Computed values

Fe2NiSi (space group #216) / r2SCAN / mean vibrational wavenumber of the Fe sublattice: 237 cm-1 / mean vibrational wavenumber of the Ni sublattice: 199 cm-1 / mean vibrational wavenumber of the Si sublattice: 294 cm-1
Cu2FeHf (space group #160) / r2SCAN / volume per atom: 14.0 Å³ per atom
GaGeIr2La (space group #129) / r2SCAN / plasma frequency: 3.96 eV / r.m.s. Fermi speed: 4.36 ×10⁵ m/s / ρ·λ: 14.7 ×10⁻¹⁶ Ω m² / minimum plasma frequency: 3.15 eV / maximum Drude plasma frequency: 4.31 eV / ρλ along the most favorable axis: 12.8 ×10⁻¹⁶ Ω m²
guyanaite (CrHO2) (space group #31) / r2SCAN+U / magnetic moment: 0.00 μB per atom
a-Al40O60, Al-site Y (Y_{Al}) / HSE06 (remark: this method missed its lab check; a learned potential made the glass) / standard deviation over sites of the vertical charge transition level above the VBM, charge +1 to 0: 0.86 eV
Ni3Pd3Pt2 (space group #160), spin-polarized, FM / rMS-RPBEl (remark: doubtful: it includes the strain energy of another functional's geometry) / formation energy from the elements: -0.06 eV atom⁻¹
CuInSe4Sn (space group #74) / r2SCAN+rVV10 / EFG Vzz (Cu): -0.82 ×10²¹ V/m² / EFG asymmetry parameter η at the Cu site: 0.88 / absolute value of eQV_zz/h at the copper nucleus: 4.35 MHz / highest ν_NQR(Cu): 2.44 MHz / EFG Vzz (In): 2.20 ×10²¹ V/m² / EFG asymmetry parameter η at the In site: 0.01
Mg2PdZn (space group #63) / r2SCAN (remark: metallic, and in good metals electrons carry most of the heat) / B/G: 2.25 / longitudinal wave velocity: 4.75 km s⁻¹ / S-wave velocity VS: 2.51 km s⁻¹ / mean acoustic wave velocity: 2.80 km s⁻¹ / Debye temperature: 324 K / minimal lattice thermal conductivity (k_min): 0.82 W/m-K